DFT results

At the LDA level, rhombohedral CsZn2BO3Cl2 in R32 shows a cell volume (hexagonal axes) of 586.3 Å³, a number of formula units Z of 3 and a volume per atom of 21.71 Å³.
At the TM level, cubic Cu<sub>3</sub>AsSe<sub>4</sub> in P-43m shows a conventional cell volume of 168.4 Å³ and a number of formula units Z of 1.
According to r2SCAN+SOC, tetragonal ZrNbSn<sub>2</sub>Sb<sub>2</sub> in P4mm has a volume of the unit cell of 137.7 Å³ and a number of atoms in the cell of 6.
According to r²SCAN, monoclinic CmZr<sub>2</sub>F<sub>12</sub> in C2/m has a volume of the conventional unit cell (60 atoms) of 793.2 Å³.
According to PET-MAD-S 1.6 (machine-learned potential), hexagonal LaAlCO in P6<sub>3</sub>mc has a unit-cell volume of 122.7 Å³, a number of formula units Z of 2 and a volume per atom of 15.33 Å³.
At the HSE06 level, rhombohedral Li<sub>6</sub>MoO<sub>6</sub> in R-3 shows a cell volume (hexagonal axes, 39 atoms) of 362.9 Å³ and a volume per atom of 9.304 Å³.
According to r²SCAN, tetragonal In<sub>2</sub>Ga<sub>2</sub>AlSb<sub>5</sub> in I-4m2 has a volume of the unit cell of 628.5 Å³, a number of formula units Z of 2 and a volume per atom of 31.43 Å³.
At the PBE level, B32 LiIn shows a cell volume (Z = 8) of 324.8 Å³.